At the r²SCAN+D3(BJ) level, C4Se6 (P21/c) (remark: doubtful: it relaxed to a cell whose proportions differ from the given one's by over 8%) shows a cell volume (Z = 2) of 436.4 Å³.

According to hybrid DFT (HSE06), MnRhP (No. 189) has a cell volume of 124.2 Å³, a number of atoms in the cell of 9 and a volume per atom of 13.80 Å³.

At the DFT (r2SCAN) level, Hf5B2CTe2 (No. 166) shows a cell volume (hexagonal axes, 30 atoms) of 518.4 Å³.

According to DFT (r2SCAN), Pt3CuSn (No. 15) has a cell volume (Z = 4) of 311.2 Å³ and a volume per atom of 15.56 Å³.

At the MACE-MPA-0 (machine-learned potential) level, TiVO4 (No. 65) shows a cell volume of 127.0 Å³ and a number of formula units Z of 2.

According to DFT (r2SCAN), TaWSi (No. 69) has a cell volume of 363.8 Å³, a number of atoms in the cell of 24 and a volume per atom of 15.16 Å³.

At the MACE-MPA-0 (machine-learned potential) level, Zr8N2O3 (No. 12) shows a cell volume of 391.2 Å³ and a number of atoms in the cell of 26.

At the DFT (r2SCAN) level, TaSnS2 (P63/mmc) shows a cell volume (8 atoms) of 167.9 Å³.

At the DFT-PBEsol level, Na2PdS2 (No. 36) shows a cell volume (Z = 4) of 393.8 Å³ and a volume per atom of 19.69 Å³.

According to DFT (LDA), CdAlS2Cl (No. 10) has a cell volume of 107.9 Å³ and a number of atoms in the cell of 5.

At the DFT (r2SCAN) level, DyTh2 (No. 164) shows a cell volume of 96.24 Å³ and a number of formula units Z of 1.

At the BEEF-vdW level, Zr2TiTe2 (No. 63) shows a cell volume of 508.8 Å³ and a number of atoms in the cell of 20.

According to PET-MAD-S 1.6 (machine-learned potential), Li2Ca4HgCd (No. 166) has a cell volume (hexagonal axes, 24 atoms) of 672.4 Å³.

According to PET-OMat-S (machine-learned potential), TaMoC2 (No. 166) has a cell volume (hexagonal axes, 12 atoms) of 129.9 Å³ and a volume per atom of 10.82 Å³.

According to r²SCAN+D3(BJ), C38H52N2Se2 (No. 2) (remark: doubtful: the cell isn't fully relaxed) has a cell volume (94 atoms) of 809.4 Å³ and a volume per atom of 8.611 Å³.

At the DFT (LDA) level, SrPt2ZnMg (No. 119) shows a cell volume (10 atoms) of 194.6 Å³.

According to DFT (r2SCAN), KB3S5 (No. 1) has a cell volume of 187.2 Å³ and a number of atoms in the cell of 9.

According to HSE06+D3(BJ), C12H12Br4CuN2 (No. 2) has a cell volume (Z = 1) of 373.9 Å³.

According to DFT (r2SCAN), BaSr3N2Br2 (R-3m) has a cell volume (hexagonal axes) of 1244 Å³ and a number of formula units Z of 6.

At the DFT-PBEsol level, Sn2PbSi (No. 122) shows a cell volume of 510.2 Å³, a number of atoms in the cell of 16 and a volume per atom of 31.89 Å³.

At the PET-MAD-S 1.6 (machine-learned potential) level, cadmium germanium arsenide (No. 43) shows a cell volume (Z = 8) of 808.6 Å³.

At the RPBE level, Sn2STe (No. 123) shows a cell volume of 121.1 Å³ and a number of formula units Z of 1.

At the DFT-PBEsol level, VMnFe4 (No. 216) (remark: doubtful) shows a cell volume of 277.1 Å³, a number of formula units Z of 4 and a volume per atom of 11.54 Å³.

At the DFT (r2SCAN) level, Sr3O2(SO4) (No. 14) shows a cell volume (80 atoms) of 1244 Å³.

According to DFT (r2SCAN), FeCoNi4 (No. 11) has a cell volume of 129.1 Å³ and a number of formula units Z of 2.

According to DFT (r2SCAN), MgZnSn2Sb4 (I-4) has a cell volume (48 atoms) of 1590 Å³ and a volume per atom of 33.13 Å³.

According to MACE-MPA-0 (machine-learned potential), Ba4Y4Sb3As (No. 38) has a cell volume of 843.3 Å³ and a number of formula units Z of 2.

At the DFT (r2SCAN) level, CsCo2Te2 (No. 65) shows a cell volume (20 atoms) of 558.4 Å³.

According to DFT (r2SCAN), Ti4ZnN2 (R-3m) has a cell volume (hexagonal axes, 21 atoms) of 266.1 Å³.

According to DFT (r2SCAN), vysotskite (PdS) (P42/m) has a cell volume (16 atoms) of 277.9 Å³ and a volume per atom of 17.37 Å³.

According to r²SCAN+rVV10, LiAcPo2 (R-3m) has a cell volume (hexagonal axes, Z = 3) of 429.2 Å³.

At the r²SCAN+U level, Li2MnGeO4 (Pmn21) shows a cell volume (16 atoms) of 178.1 Å³.